I41/a BaMoO4(001) on Amm2 BaTiO3(100)
functional: r²SCAN+rVV10
interfacial work of separation: 1.17 J/m^2
d_min (film–substrate): 2.16 angstrom
interfacial dipole shift: -0.964 eV